TM run on Cs2AcLaSe2S2 (space group P2/m) finished: unit cell volume (8 atoms) = 280.7 Å³
r²SCAN run on Co4Ni3Pt3 (space group Cmmm) finished: unit cell volume (20 atoms) = 245.0 Å³
PBEsol run on LuPd4 (space group I4/m) finished: conventional cell volume (10 atoms) = 160.5 Å³
PBEsol run on CSi7 (space group P-4m2) finished: conventional cell volume = 139.3 Å³, number of formula units Z = 1, volume per atom = 17.41 Å³
rVV10+SOC run on Mg2Tl (space group P-62m) finished: unit cell volume (9 atoms) = 214.7 Å³
r²SCAN run on YIr5 (space group P6/mmm) finished: volume of the unit cell (Z = 1) = 103.1 Å³
PBEsol run on Ta10FeCo (space group I4/mmm) finished: unit-cell volume (24 atoms) = 391.7 Å³
r²SCAN run on Nd2ScSi2 (space group P4/mbm) finished: conventional cell volume = 241.8 Å³, number of formula units Z = 2, volume per atom = 24.18 Å³
MACE-MPA-0 (machine-learned potential) run on CsRbAg6S4 (space group C2/m) finished: volume of the unit cell = 758.2 Å³, number of formula units Z = 2
PBE run on HfSiC2 (space group R3m) finished: cell volume V (hexagonal axes) = 160.3 Å³, number of atoms in the cell = 12
PBE run on Ga5AlN6 (space group Cm) finished: unit cell volume = 277.7 Å³, number of atoms in the cell = 24
r²SCAN run on CaCuBi (space group Pnma) (remark: doubtful: it relaxed to a cell whose proportions differ from the given one's by over 8%) finished: volume of the conventional unit cell (Z = 4) = 297.8 Å³